Q: What does HSE06 hybrid DFT give for a chromium substitutional on aluminum (Cr_Al) in AlSiO glass (atomic ratio Al:Si:O = 25:12.5:62.5) (remark: this method missed its lab check; a learned potential made the glass; HSE06 spreads holes too much in silica; only 2 of 6 sites gave a value)?
A: The standard deviation over sites of the vertical charge transition level above the VBM, charge +1 to +2 is 0.07 eV.

Q: What does HSE06 hybrid DFT give for electrons trapped by the film itself in LaSiO glass (atomic ratio La:Si:O = 18.2:18.2:63.6) (remark: this method missed its lab check; a learned potential made the glass; often inside a band)?
A: The standard deviation over sites of the vertical charge transition level above the VBM, charge -1 to -2 is 0.12 eV.

Q: What does HSE06 hybrid DFT give for a carbon substitutional on nitrogen (C_N) in AlN glass (atomic ratio Al:N = 50:50) (remark: this method missed its lab check in oxides; a learned potential made the glass)?
A: The standard deviation over sites of the vertical charge transition level above the VBM, charge +2 to +1 is 0.45 eV, the standard deviation over sites of the vertical charge transition level above the VBM, charge 0 to -1 is 0.63 eV and the standard deviation over sites of the vertical charge transition level above the VBM, charge -1 to 0 is 0.21 eV.

Task: estimate the HSE06 hybrid DFT result for interstitial Ti in amorphous ZrO2 (remark: this method missed its lab check; a learned potential made the glass; only 2 of 6 sites gave a value).
Answer: standard deviation over sites of the vertical charge transition level above the VBM, charge 0 to +1 0.16 eV

Task: estimate the HSE06 hybrid DFT result for electrons trapped by the film itself in AsSe glass (atomic ratio As:Se = 40:60) (remark: this method missed its lab check; a learned potential made the glass; only 2 of 6 sites gave a value).
Answer: standard deviation over sites of the vertical charge transition level above the VBM, charge -2 to -1 0.02 eV